Calculated properties

PtNiSn2 in P-3m1 was studied in PET-OMat-S (machine-learned potential), where its volume of the unit cell (4 atoms) equals 76.49 Å³.
Sr₂Mn₂BiAs₃ in Cm was studied in DFT (r2SCAN), where its volume of the unit cell equals 801.9 Å³ and its number of formula units Z equals 4.
Within DFT (r2SCAN), HfP₂O₆ in P2₁ is found to have a volume of the unit cell (18 atoms) of 256.5 Å³.
Within r2SCAN+D4, LaBi₃O₄Te₂ in Cmcm is found to have a volume of the unit cell (Z = 4) of 824.4 Å³.
2H-AgGaO₂ was studied in DFT (PBEsol), where its volume of the unit cell equals 95.44 Å³, its number of atoms in the cell equals 8 and its volume per atom equals 11.93 Å³.
Ba2Y2O5 in C2/m was studied in hybrid DFT (HSE06), where its volume of the unit cell (18 atoms) equals 310.7 Å³ and its volume per atom equals 17.26 Å³.
Zr₂CoFeIn in Cmmm was studied in PET-OMat-S (machine-learned potential), where its volume of the unit cell (Z = 4) equals 348.8 Å³ and its volume per atom equals 17.44 Å³.
Within MACE-MPA-0 (machine-learned potential), Ru₂Co₃Si₁₀ in R-3m is found to have a volume of the unit cell (hexagonal axes) of 622.1 Å³ and a number of atoms in the cell of 45.
Mn₅Fe in Cmmm was studied in MEAM (force field), where its volume of the unit cell equals 148.4 Å³, its number of formula units Z equals 2 and its volume per atom equals 12.37 Å³.
Ba₂CaB₂Se₄O₂ in P-1 was studied in DFT (r2SCAN), where its volume of the unit cell (Z = 1) equals 260.7 Å³.
Within DFT (PBEsol), TaNbAu₁₀ in C2/m is found to have a volume of the unit cell of 411.1 Å³ and a number of formula units Z of 2.
Cr₂SSe in P4mm was studied in PBE+D3(BJ), where its volume of the unit cell (4 atoms) equals 68.18 Å³.
A15 Nb₃Pb was studied in DFT (PBE), where its volume of the unit cell equals 155.0 Å³ and its number of atoms in the cell equals 8.
Li3Rh2NpSe6 in C2/m was studied in DFT (r2SCAN), where its volume of the unit cell (Z = 2) equals 473.5 Å³ and its volume per atom equals 19.73 Å³.
Within PET-MAD-S 1.6 (machine-learned potential), NiAs-type AlAs in P6₃/mmc is found to have a volume of the unit cell of 72.86 Å³ and a number of atoms in the cell of 4.
InSiO₃ in P-31m was studied in hybrid DFT (HSE06), where its volume of the unit cell (Z = 2) equals 133.0 Å³.